{"compound": "Ag₂AsInSe₄", "space_group": "P1", "method": "r²SCAN+rVV10", "E(VB) − E(VB−1) [eV]": 0.39}
{"compound": "C₉H₁₆CuN₂O₇", "space_group": "P1̄", "method": "HSE06", "maximum magnitude of the atomic-sphere moment μ(Cu) [μ_B]": 0.74}
{"compound": "CdCu₂Se₃SnTe", "space_group": "Cm", "system": "(0 0 1) facet, top layer a half layer of Cu, then 2 Se and, on the other side, top layer a half layer of Cu, then TeSe", "method": "r²SCAN+rVV10", "γ_avg [J m⁻²]": 0.40, "average of the principal surface stresses (mean of both faces, tension positive) [N/m]": 0.2}
{"compound": "TiC (100)/single-layer BiOI junction", "method": "r²SCAN+rVV10", "energy per unit area to separate the interface into unrelaxed slabs [J m⁻²]": 0.324, "interfacial spacing [Å]": 3.43, "contact work function [eV]": 4.69, "vacuum level with the sheet relative to that without it [eV]": -0.102}